We ran PBEsol on PbCu2O3 (Cmmm) and found that its volume of the conventional unit cell (Z = 2) is 161.9 Å³.
We ran PBEsol on Ni$_2$NF (No. 115) and found that its unit-cell volume is 40.04 Å³ and its number of formula units Z is 1.
When BiSn$_4$Ga$_2$As (No. 82) is calculated with BEEF-vdW, the unit cell volume (Z = 2) is 540.5 Å³.
We ran r2SCAN+rVV10 on PH$_4$Cl (No. 129) and found that its unit-cell volume is 136.3 Å³ and its number of formula units Z is 2.
We ran PET-OMAD-S (machine-learned potential) on Ge$_2$Sn$_9$C$_5$ (No. 160) and found that its cell volume V (hexagonal axes) is 936.7 Å³ and its number of formula units Z is 3.
When W$_2$TaTiSi$_2$ (No. 42) is calculated with PBEsol, the volume of the conventional unit cell is 354.2 Å³, the number of formula units Z is 4 and the volume per atom is 14.76 Å³.
When VScSr$_2$O$_6$ (No. 87) is calculated with SevenNet-l3i5 (machine-learned potential), the cell volume is 252.8 Å³, the number of formula units Z is 2 and the volume per atom is 12.64 Å³.
We ran rev-vdW-DF2 on TaSi5C3Ge3 (P3m1) and found that its cell volume (12 atoms) is 179.7 Å³.
We ran PBEsol on Pt$_6$RhCo$_2$Sc$_3$ (No. 12) and found that its unit cell volume (24 atoms) is 353.7 Å³.
We ran MACE-MPA-0 (machine-learned potential) on Ta2TiWC2 (P3m1) and found that its unit cell volume (6 atoms) is 79.28 Å³.
We ran r²SCAN on Ga$_2$NiIr$_2$Ti$_3$Si (No. 38) and found that its unit-cell volume (18 atoms) is 257.1 Å³ and its volume per atom is 14.28 Å³.
We ran r2SCAN+rVV10 on stannite-type SnHgCu$_2$S$_4$ and found that its cell volume V is 336.5 Å³ and its number of formula units Z is 2.
We ran PBEsol on GaAuScY (No. 215) and found that its cell volume V (Z = 4) is 327.9 Å³.
When Cu$_2$CoAs$_2$O$_8$ (No. 2) is calculated with r2SCAN+U, the volume of the unit cell (13 atoms) is 154.7 Å³.
We ran r2SCAN+U on FeCuLuBaO$_5$ (No. 99) and found that its unit cell volume (Z = 1) is 114.4 Å³.
We ran r2SCAN+D4 on AuGaCl5 (C2) and found that its cell volume is 807.2 Å³, its number of formula units Z is 4 and its volume per atom is 28.83 Å³.
When Hf2ZrO6 (Immm) is calculated with PET-OMAD-S (machine-learned potential), the unit cell volume (18 atoms) is 191.8 Å³.
We ran LDA on PbF2 (Fm-3m) and found that its volume of the conventional unit cell (Z = 4) is 195.1 Å³ and its volume per atom is 16.26 Å³.
When ordered GaSe$_{0.75}$S$_{0.25}$ (No. 156) is calculated with rev-vdW-DF2, the cell volume V is 386.2 Å³, the number of atoms in the cell is 16 and the volume per atom is 24.14 Å³.
When BiPdCuSe$_3$ (No. 19) is calculated with HSE06, the unit cell volume (24 atoms) is 567.1 Å³.
When Cd3HgSeS3 (P1) is calculated with HSE06, the volume of the unit cell (16 atoms) is 424.4 Å³.
We ran rigid-ion Morse (force field) on Cu$_2$BaO$_2$ (No. 141) (remark: doubtful: it relaxed to a cell whose proportions differ from the given one's by over 8%) and found that its unit-cell volume is 320.9 Å³ and its number of formula units Z is 4.
When Na3SeH (Pm-3m) is calculated with LDA, the unit cell volume (Z = 1) is 86.39 Å³.
We ran rVV10 on Zr$_2$SSe$_2$Te (No. 156) and found that its unit cell volume (6 atoms) is 159.3 Å³.
We ran PBEsol on NbSi2C2Sn (P3m1) and found that its volume of the unit cell is 87.81 Å³, its number of atoms in the cell is 6 and its volume per atom is 14.64 Å³.
We ran PBE on K$_5$Cs$_5$Te$_2$Se$_3$ (No. 119) and found that its volume of the conventional unit cell is 1446 Å³ and its number of formula units Z is 2.
When SnNi$_2$Zr$_2$ (No. 65) is calculated with PBEsol, the volume of the unit cell (10 atoms) is 171.4 Å³ and the volume per atom is 17.14 Å³.
We ran PBEsol on α-quartz SiO2 (P3121) and found that its unit cell volume is 116.1 Å³, its number of formula units Z is 3 and its volume per atom is 12.90 Å³.
We ran PET-OMat-S (machine-learned potential) on body-centered cubic Na and found that its unit-cell volume (2 atoms) is 73.87 Å³.
We ran r²SCAN on Ti$_2$FeCsTe$_2$ (No. 123) and found that its unit cell volume is 175.1 Å³ and its number of formula units Z is 1.
When Ru$_7$Tb$_4$Si$_6$ (No. 229) is calculated with r²SCAN, the volume of the unit cell (34 atoms) is 560.0 Å³.
When ErNaO$_2$ (No. 141) is calculated with LDA+U, the unit cell volume is 202.0 Å³ and the number of atoms in the cell is 16.